AgTe3 (space group Im-3m, cubic) | r2SCAN+rVV10 | current spin polarisation (positive for majority spin) 0.00 % | r.m.s. velocity on the Fermi surface 9.27 10⁵ m/s | ωp,min over all directions 6.75 eV | bulk resistivity times mean free path, ρ0λ 11.8 10⁻¹⁶ Ω m² | ρ × λ (best axis) 11.8 10⁻¹⁶ Ω m² | resistivity scaling figure of merit ρ0 × λ (worst axis) 11.8 10⁻¹⁶ Ω m²
Pt2CuBe (space group P4/mmm) | r²SCAN | current spin polarisation (positive for majority spin) 0.00 % | ωp,min over all directions 6.87 eV | maximum directional plasma frequency ωp,max 6.90 eV | bulk resistivity times mean free path, ρ0λ 9.3 10⁻¹⁶ Ω m² | ρ × λ (best axis) 9.0 10⁻¹⁶ Ω m² | resistivity scaling figure of merit ρ0 × λ (worst axis) 9.5 10⁻¹⁶ Ω m²